Q: What does r2SCAN+U give for a V₃UO₁₀(001) slab (P-1) (terminated by O over O, from the bulk band edges)?
A: The VBM depth below vacuum is 7.68 eV.

Task: estimate the r2SCAN+rVV10 with HSE06 band edges result for hexagonal CdSe (10-10) with a rhombohedral GeSb₂Te₄ (0001) overlayer.
Answer: VBO (GeSb₂Te₄ relative to CdSe) 0.94 eV

Task: estimate the r2SCAN+U result for Ag4MgMo2Te8O24 (P1).
Answer: electron mass parallel to the a-axis 2.7 m₀, me* at 20° from [11−1] 27 m₀ and me* at 11° from [111] 46 m₀

Q: What does r²SCAN give for Hf2CoRhAs2 (Pm)?
A: The electron band mass is 2.20 m₀.

Q: What does PET-MAD-S 1.6+D3(BJ) (machine-learned potential) give for ordered WS₁.₅Se₀.₅ (P2₁/m)?
A: The mean atomic volume is 18.7 Å³ per atom.

Task: estimate the r²SCAN result for Sn₄Pt₃Sr₂Ge (P-4m2).
Answer: CIE L* 79, CIELAB a* (+ red, − green) 0.00, b* 8 and metric chroma C*ab 8

Task: estimate the r²SCAN result for BeMgSe₂ (Cm).
Answer: elastic tensor component C44 30.3 GPa, elastic tensor component C55 33.4 GPa, elastic tensor component C66 21.5 GPa, elastic tensor component C15 2.0 GPa, elastic tensor component C25 7.5 GPa and elastic tensor component C35 -10.2 GPa

Q: What does r²SCAN give for SnAlZn₁₁ (C2/m)?
A: The reflectance at 450 nm is 87 %, the reflectance at 550 nm is 87 %, the reflectance at 633 nm is 87 % and the reflectance at 650 nm is 87 %.

Task: estimate the r2SCAN+U+rVV10 result for Zn2MnBr6 (Ibam).
Answer: EFG Vzz (Zn) 1.79 ×10²¹ V/m², quadrupole asymmetry parameter for zinc 0.56, absolute value of eQV_zz/h at the zinc nucleus 5.27 MHz, highest Zn NQR frequency 1.50 MHz, EFG Vzz (Mn) 3.02 ×10²¹ V/m² and quadrupole asymmetry parameter for manganese 0.58

Task: estimate the r2SCAN+rVV10 result for CrRbGeSe₃ (P2₁/m).
Answer: heat of formation -0.86 eV/atom

Task: estimate the r2SCAN with spin–orbit coupling result for ordered Mg₀.₂₅Hg₀.₂₅Zn₀.₅Se (I-42m).
Answer: Seebeck coefficient α at 900 K without doping -555 μV K⁻¹

Task: estimate the r²SCAN result for Sc6As3TeS2 (C2/m).
Answer: DOS at the Fermi level (SOC included) 0.39 per eV per atom

Task: estimate the r²SCAN result for NiSc₂Ge (P2₁/m).
Answer: transport spin polarisation Pt (negative for minority spin) 0.00 %, min. plasma freq. over all directions 0.83 eV, largest plasma energy ħω_p along any direction 2.77 eV, ρλ product 60.5 10⁻¹⁶ Ω m², ρλ along the best axis 30.6 10⁻¹⁶ Ω m² and (ρλ)_max (worst axis) 205.3 10⁻¹⁶ Ω m²

Q: What does r2SCAN+rVV10 and r2SCAN give for MgCaBaP₂ (Cmc2₁)?
A: The elastic tensor component C44 is 28.1 GPa, the elastic tensor component C55 is 36.5 GPa and the elastic tensor component C66 is 45.6 GPa.

Task: estimate the r2SCAN+rVV10 result for C₇H₆AuCl₃N₂ (Cc).
Answer: effective electron mass at 9° to the c direction 1.9 m₀, electron effective mass along the b axis 4.5 m₀ and effective mass of electrons at an angle of 9° to the normal of the (100) plane 7.8 m₀

Task: estimate the DD-r2SCANH with spin-orbit coupling result for SbSeCl (P3m1).
Answer: difference between the lowest direct and fundamental band gaps (E_dir − Eg) in DD-r2SCANH 0.03 eV

Q: What does r²SCAN give for a Sb dopant on a P site (SbP) in BaSiP₂O₈ (C2/m) (1 in 8) (remark: doubtful: the cell isn't fully relaxed)?
A: The energy of substitution is 5.71 eV.

Q: What does r²SCAN give for Ag2AuAl (I4/mmm)?
A: The interband ε2 at 0.5 eV is 51, the interband ε2 at 0.75 eV is 26, the interband ε2 at 1 eV is 42, the interband ε2 at 1.25 eV is 36, the interband ε2 at 1.5 eV is 18 and the interband ε2 at 2 eV is 14.

Q: What does r²SCAN give for Ca3Rh4P4 (Immm)?
A: The Fermi-level density of states is 0.39 per eV per atom.

Q: What does r²SCAN give for Y3Ni (Pnma)?
A: The closest Y–Ni contact distance is 2.70 Å.

Task: estimate the r2SCAN+rVV10 result for SnAgYTe₃ (P2₁/m).
Answer: ρ 6.45 g/cm³

Task: estimate the r²SCAN result for Ir4Ag2B3 (Amm2).
Answer: CIE L* 72, CIELAB a* (+ red, − green) 2, b* -2 and metric chroma C*ab 3

Task: estimate the AM05 result for Ti₃C₂Ge (P6₃/mmc).
Answer: N(E) within ~0.4 eV of EF 0.318 states/eV per atom

Q: What does r2SCAN+rVV10 give for PuMgNa₂Cl₈ (P2/m)?
A: The E_above_hull is 42 meV atom⁻¹, the cohesive energy is 3.65 eV/atom, the ρ is 3.25 g/cm³ and the DFT+SOC formation energy is -2.134 eV/atom.

Task: estimate the r2SCAN+U result for PbUNbO6 (P-31c).
Answer: E_above_hull 49 meV atom⁻¹ and ρ 7.48 g/cm³

Q: What does PBEsol give for Ga₆P₂AsSb₃ (P3m1)?
A: The mean atomic volume is 24.6 Å³ per atom.

Task: estimate the r²SCAN result for Sc₃Y (Pmmn).
Answer: Y 4d orbital occupancy per atom 2.3, normalized first moment of the occupied Y 4d projected density of states about EF -1.11 eV, Sc 3d orbital occupancy per atom 1.8 and normalized first moment of the occupied Sc 3d projected density of states about EF -0.92 eV

Task: estimate the DD-r2SCANH result for C₂H₈N₂ (P2₁/c) (at 2 GPa).
Answer: calculated Eg (direct) 8.022 eV

Q: What does r2SCAN+rVV10 give for CeBa₂NaS₄ (P2/m)?
A: The net spin moment is 0.12 μB per atom.

Task: estimate the r²SCAN result for ordered Mg₀.₄Hg₀.₂Zn₀.₄Se (R3m).
Answer: mean atomic volume 25.5 Å³ per atom

Task: estimate the OFR2 result for SrCd6ZnAg3 (Amm2) (at 6 GPa).
Answer: N(E) within ~0.4 eV of EF 0.382 states/eV per atom

Task: estimate the HSE06 with spin–orbit coupling result for holes in Y2AgP2O (C2/m).
Answer: max. power factor/τ (T = 300 K) 10 ×10¹⁰ W/(m K² s), max. power factor/τ (T = 600 K) 25 ×10¹⁰ W/(m K² s) and max. power factor/τ (T = 900 K) 40 ×10¹⁰ W/(m K² s)